Simulation summary

formula & space group & functional & result \\
\hline
Rh6CuAl5 & Cmmm, #65 & r2SCAN meta-GGA & worst-axis ρ0λ 20.3 ×10⁻¹⁶ Ω m² \\
Ni2CuZn3 & P4/mmm, #123 & r2SCAN meta-GGA & worst-axis ρ0λ 10.1 ×10⁻¹⁶ Ω m² \\
Y6GeSe5 & C2/m & r2SCAN meta-GGA & worst-axis ρ0λ 19.9 ×10⁻¹⁶ Ω m² \\
Y6CoS5 & C2/m, #12 & r2SCAN meta-GGA & worst-axis ρ0λ 73.4 ×10⁻¹⁶ Ω m²; transport spin polarization Pt -100 % \\
Ca6As2N & P21/c & r2SCAN+rVV10 & worst-axis ρ0λ 669 ×10⁻¹⁶ Ω m²; transport spin polarization Pt 100 % \\
Ca2MgZn3In4 & P-4m2, #115 & r2SCAN meta-GGA & worst-axis ρ0λ 26.8 ×10⁻¹⁶ Ω m² \\
ScTi3 & Pmmn, #59 & r2SCAN meta-GGA & worst-axis ρ0λ 19.7 ×10⁻¹⁶ Ω m² \\
HfNb3Ru4 & Pmmm, #47 & r2SCAN meta-GGA & worst-axis ρ0λ 16.9 ×10⁻¹⁶ Ω m²; transport spin polarization Pt 6 % \\
Tb6Ni2Ga & Immm & r2SCAN meta-GGA & worst-axis ρ0λ 42.9 ×10⁻¹⁶ Ω m² \\
CaInBi & Cmcm, #63 & r2SCAN+rVV10 & worst-axis ρ0λ 429 ×10⁻¹⁶ Ω m² \\
Ca3In3Ga & C2/m & r2SCAN meta-GGA & worst-axis ρ0λ 74.4 ×10⁻¹⁶ Ω m² \\
W5Mo3 & P4/mmm, #123 & r2SCAN meta-GGA & worst-axis ρ0λ 9.24 ×10⁻¹⁶ Ω m² \\
VPd14Al & P4/mmm, #123 & r2SCAN meta-GGA & worst-axis ρ0λ 13.1 ×10⁻¹⁶ Ω m²; transport spin polarization Pt -10 % \\
Mg2NiAg & P4/mmm, #123 & r2SCAN meta-GGA & worst-axis ρ0λ 11.1 ×10⁻¹⁶ Ω m² \\
Ni2PdTe3 & P2_1/m, #11 & r2SCAN+rVV10 & worst-axis ρ0λ 28.0 ×10⁻¹⁶ Ω m² \\
CaNi2Al10 & Cmcm, #63 & r2SCAN meta-GGA & worst-axis ρ0λ 29.1 ×10⁻¹⁶ Ω m² \\
Hf3Fe2Ag & P4/mmm, #123 & r2SCAN meta-GGA & worst-axis ρ0λ 101 ×10⁻¹⁶ Ω m² \\
LaInGa & P3m1 & r2SCAN meta-GGA & worst-axis ρ0λ 22.5 ×10⁻¹⁶ Ω m² \\
Mg12RhIn3 & P4/mmm, #123 & r2SCAN meta-GGA & worst-axis ρ0λ 14.5 ×10⁻¹⁶ Ω m² \\
ScAg2In & P63/mmc & r2SCAN meta-GGA & worst-axis ρ0λ 18.7 ×10⁻¹⁶ Ω m² \\
LaMg8Pd4 & I4/mmm, #139 & r2SCAN meta-GGA & worst-axis ρ0λ 22.7 ×10⁻¹⁶ Ω m² \\
SrCa2LaSe4 & P2/m, #10 & r2SCAN+rVV10 & worst-axis ρ0λ 37.4 ×10⁻¹⁶ Ω m² \\
Sc2Co5B4 & Fmmm & r2SCAN meta-GGA & worst-axis ρ0λ 24.7 ×10⁻¹⁶ Ω m² \\
VMo5Al2 & P-4m2, #115 & r2SCAN meta-GGA & worst-axis ρ0λ 23.2 ×10⁻¹⁶ Ω m² \\
SrAu2In & P6_3/mmc, #194 & r2SCAN meta-GGA & worst-axis ρ0λ 25.0 ×10⁻¹⁶ Ω m² \\
RhPd3Cu2 & P4/mmm, #123 & r2SCAN meta-GGA & worst-axis ρ0λ 13.7 ×10⁻¹⁶ Ω m²; transport spin polarization Pt 26 % \\
La4IrPd2 & C2/m, #12 & r2SCAN meta-GGA & worst-axis ρ0λ 29.0 ×10⁻¹⁶ Ω m² \\
Zn2InGa5 & Immm, #71 & r2SCAN meta-GGA & worst-axis ρ0λ 12.4 ×10⁻¹⁶ Ω m² \\
TiCoSi & P-62m & r2SCAN meta-GGA & worst-axis ρ0λ 37.1 ×10⁻¹⁶ Ω m² \\
RbNiPu2S4 & Cmcm & r2SCAN meta-GGA & worst-axis ρ0λ 213 ×10⁻¹⁶ Ω m²; transport spin polarization Pt 100 % \\
Ca3PdSn3Bi2 & P-62m, #189 & r2SCAN+rVV10 & worst-axis ρ0λ 24.8 ×10⁻¹⁶ Ω m² \\
Ta3W3Mo2 & Immm, #71 & r2SCAN meta-GGA & worst-axis ρ0λ 15.1 ×10⁻¹⁶ Ω m² \\